Simulation summary

crystal & symmetry & method & result \\
\hline
Sr5N2SeS & Cm & HSE06 hybrid DFT & unit cell volume (18 atoms) 465.6 Å³ \\
cubic MgScCuZn & F-43m & WC & unit cell volume 257.8 Å³; number of formula units Z 4 \\
tetragonal Mg$_4$Ag$_3$In & P4/mmm & PET-OMAD-S (machine-learned potential) & unit cell volume 149.4 Å³; number of atoms in the cell 8 \\
monoclinic TiSn$_2$Se$_6$ & C2/m & PBE+D3(BJ) & unit cell volume (Z = 2) 430.7 Å³ \\
fluorite CdF2 & Fm-3m & vdW-DF3-opt2 & unit cell volume (12 atoms) 158.5 Å³; volume per atom 13.21 Å³ \\
Ti2Ta4C3Sb3 & C2/c & r2SCAN meta-GGA & unit cell volume (Z = 4) 745.4 Å³ \\
triclinic BaPd(IO$_3$)$_4$ & P1 & optB86b-vdW & unit cell volume (Z = 1) 289.6 Å³; volume per atom 16.09 Å³ \\
Zr6Ni16Ga6Ge & Fm-3m & DFT (PBE) & unit cell volume 1592 Å³; number of formula units Z 4; volume per atom 13.72 Å³ \\
Y3Si2S8Br & C2/c & r2SCAN meta-GGA & unit cell volume (Z = 4) 1240 Å³ \\
hexagonal CdAl$_2$B$_6$ & P6/mmm & SG4 & unit cell volume (Z = 1) 83.53 Å³ \\
rhombohedral lithium orthotellurate & R-3 & r2SCAN meta-GGA & unit cell volume (hexagonal axes) 375.3 Å³; number of atoms in the cell 39; volume per atom 9.622 Å³ \\
trigonal W$_3$MoS$_5$Se$_3$ & P3m1 & HSE06+D3(BJ) & unit cell volume 210.3 Å³; number of formula units Z 1 \\
rhombohedral La$_2$CoSi & R3m & DFT (PBEsol) & unit cell volume (hexagonal axes) 319.8 Å³; number of atoms in the cell 12; volume per atom 26.65 Å³ \\
trigonal InAlPAs & P3m1 & DFT (PBEsol) & unit cell volume 192.4 Å³; number of formula units Z 2 \\
KSrHf2O6 & P4/mmm & r2SCAN meta-GGA & unit cell volume 141.3 Å³; number of formula units Z 1 \\
tetragonal NiAs$_2$O$_4$ & P4$_2$/mbc & r2SCAN+U & unit cell volume (28 atoms) 385.3 Å³; volume per atom 13.76 Å³ \\
hexagonal niobium disilicide & - & r2SCAN meta-GGA & unit cell volume (Z = 3) 130.8 Å³ \\
cubic MoMn$_2$Ga & Fm-3m & DFT (PBEsol) & unit cell volume 199.4 Å³; number of atoms in the cell 16; volume per atom 12.46 Å³ \\
MgSnO2 & P4mm & PET-OMat-S+D3(BJ) (machine-learned potential) & unit cell volume 66.56 Å³; number of atoms in the cell 4 \\
monoclinic Hf$_4$Co$_2$Ni$_2$SiGe$_7$ & Cm & r2SCAN meta-GGA & unit cell volume 487.2 Å³; number of formula units Z 2 \\
orthorhombic ordered W$_{0.5}$Mo$_{0.5}$O$_3$ & Pmma & DFT (PBEsol) & unit cell volume 218.4 Å³; number of atoms in the cell 16 \\
hexagonal Sr$_4$Cu$_4$AsPBi$_2$ & P-6m2 & r2SCAN meta-GGA & unit cell volume (12 atoms) 297.0 Å³; volume per atom 24.75 Å³ \\
CoPt3Al4 & R3 & EAM (force field) & unit cell volume (hexagonal axes, Z = 3) 355.3 Å³ \\
tetragonal Ti$_2$Ir$_5$Ga & P4/mmm & r2SCAN meta-GGA & unit cell volume 114.5 Å³; number of atoms in the cell 8; volume per atom 14.31 Å³ \\
theta-Al2O3 & C2/m & MACE-MPA-0 (machine-learned potential) & unit cell volume 193.1 Å³; number of atoms in the cell 20 \\
Y2SiTe & I41/amd & r2SCAN+rVV10 & unit cell volume 435.4 Å³; number of atoms in the cell 16 \\
tetragonal HfTa$_2$Mo$_3$C$_6$ & P4/mmm & PET-MAD-S 1.6 (machine-learned potential) & unit cell volume 130.5 Å³; number of formula units Z 1 \\
CdIn2SiO6 & R-3 & DFT (PBEsol) & unit cell volume (hexagonal axes) 340.7 Å³; number of atoms in the cell 30 \\
tetragonal Ba$_2$Cu$_3$O$_4$Cl$_2$ & I4/mmm & PBE0 & unit cell volume 429.4 Å³; number of atoms in the cell 22 \\
TiCrPd14 & P4/mmm & r2SCAN meta-GGA & unit cell volume 237.4 Å³; number of formula units Z 1 \\
tetragonal Pb$_4$AlRuTa$_2$O$_{12}$ & I4/mmm & DFT (PBEsol) & unit cell volume 497.1 Å³; number of atoms in the cell 40 \\
tetragonal OsGa$_2$ & I4/mmm & DFT (PBEsol) & unit cell volume (Z = 2) 83.84 Å³; volume per atom 13.97 Å³ \\